DFT results

Task: estimate the r2SCAN+rVV10 result for body-centered cubic Ta(110) grown on cubic Si(110) (remark: this method failed a lab check: work of separation).
Answer: work per unit area to separate the interface into two free surfaces 4.02 J m⁻²

Q: What does r2SCAN give for the (100) surface plane of magnesium boride Mg2B25 (space group P-4n2, No. 118) (terminated by 2 B, with 2 B and B beneath)?
A: The vacuum work function is 4.9 eV.

Task: estimate the r2SCAN result for Sm3SbO7 (space group Cmcm, No. 63).
Answer: maximum polar-mode LO frequency ωLO 718 cm^-1

Task: estimate the r2SCAN+rVV10 shifted to the HSE06 gap result for TaOBrCl2 (space group C2/m, No. 12).
Answer: static refractive index n(0) 2.10, high-frequency dielectric constant 4.41, refractive index at 589 nm 2.20, static electronic birefringence 0.134, birefringence Δn at 589 nm 0.179 and Abbe number Vd 15

Q: What does r2SCAN+rVV10 give for Pb6S2TeSe3 (space group Cm, No. 8) (remark: doubtful: it includes the strain energy of another functional's geometry)?
A: The formation energy is -0.7 eV/atom.

Task: estimate the r2SCAN result for the Zr-Ta-Ru-Al compound Zr2TaRu6Al3 (space group Cmmm, No. 65) (cell parameters taken from Zr2TaRu6In3).
Answer: lowest ω_opt(Γ) (< 0 if imaginary) 86.25 cm^-1

Task: estimate the r2SCAN result for Ag5Pt (space group Pmmm).
Answer: DOS within ~0.4 eV of EF 0.292 states/eV per atom

Q: What does r2SCAN + SOC give for holes in BaAg2GeTe3S (space group P1, No. 1) (remark: The undoped crystal's own electrons and holes change the coefficient by 10 μV/K or more up to 10¹⁹ per cm³ at 600 K and up to 10¹⁹ at 900 K, and the second set's often at heavier doping and lower temperature too. Those values, of which some even have their sign reversed, hang on the gap, and on giving electrons and holes the same relaxation time. r2SCAN usually makes a gap too narrow. HSE06 gives these bands a gap of 0.65 eV)?
A: The Seebeck coefficient at 600 K and a carrier concentration of 1e+18 cm⁻³ is 46 uV/K, the Seebeck coefficient at 600 K and a carrier concentration of 1e+19 cm⁻³ is 270 uV/K, the Seebeck coefficient at 600 K and a carrier concentration of 1e+20 cm⁻³ is 143 uV/K and the Seebeck coefficient at 600 K and a carrier concentration of 1e+21 cm⁻³ is 50 uV/K.

Task: estimate the r2SCAN+rVV10 result for the rubidium gold chloride Rb3Au3Cl8 (space group C2/c, No. 15).
Answer: hole effective mass at 13° from [101] 0.13 m₀, hole eff. mass (b direction) 1.6 m₀ and hole effective mass at 11° from [10−1] 3.0 m₀

Q: What does r2SCAN+U give for Rb2CrSnF6 (space group C2/m)?
A: The Cr-projected spin moment magnitude from a calculation with spin-orbit coupling is 3.13 μB.

Task: estimate the HSE06 result for the Sr-Ca-Zn-Bi compound SrCaZnBi2 (space group Cmc21, No. 36).
Answer: calculated lowest direct bandgap 0.42 eV and calculated band-gap energy (incl. SOC) 0.00 eV

Q: What does r2SCAN with HSE06 band edges give for the V_O defect in bismuth copper tungsten oxide BiCuW2O8 (space group P-1, No. 2) (Wyck. 2i, x/a = 0.5, y/b = 0.73, z/c = 0.92)?
A: The zero-phonon transition energy for electron capture by the q = +1 defect is 1.18 eV, the relaxation energy for electron capture in charge state +1 is 1.13 eV, the mean phonon energy ħω for electron capture at q = +1 is 27 meV and the classical barrier height Eb for radiationless electron capture at defect charge +1 is 0.00 eV.